Crystal; Symmetry; Case; Functional; Remark; Surface energy σ [J m⁻²]
rhombohedral NaInSe₂; R-3m; (10-11) slab; r2SCAN+rVV10; -; 0.53
trigonal Zn₅TeSe₄; P3m1; (11-22) slab; r2SCAN+rVV10; perhaps lowered by a distortion; 0.56
Ca2BiSb; R3m; (11-20) surface, 4.9 Å film; r2SCAN+SOC; doubtful: it includes the strain energy of another functional's geometry; 0.66
tetragonal YZrZn₂; P4/mmm; (110) slab, slab thickness = 9.6 Å; MS-PBEl; doubtful: it includes the strain energy of another functional's geometry; 1.24
monoclinic Ca₂Ni₂Ga₃; C2/m; (100) slab, slab thickness = 13.4 Å; DFT-PBEsol; -; 1.10
rhombohedral V₂CGe; R3m; (11-20) slab, slab thickness = 5.9 Å; HSE12s; doubtful: it includes the strain energy of another functional's geometry; 2.58
rhombohedral La₂CoNiO₆; R-3; (11-20) slab, slab thickness = 5.4 Å; DFT-PBEsol; -; 1.03
tetragonal HgInGaS₄; I-4; (100) slab; r2SCAN+rVV10; -; 0.59
monoclinic La₂FeCoCGe₂; Cm; (010) slab, slab thickness = 8.0 Å; DFT-PBEsol; -; 1.76
CdGeTeO6; P312; (11-20) surface, 5.1 Å film; MACE-MPA-0 (machine-learned potential); -; 0.99
tetragonal CaSc₂Pd₂; P4/mbm; (100) slab, slab thickness = 11.7 Å; DFT-HSE06; doubtful: it includes the strain energy of another functional's geometry; 1.11
ScAgF4; P21/c; (110) surface, 9.7 Å film; r2SCAN+D3(BJ); doubtful: it includes the strain energy of another functional's geometry; 0.62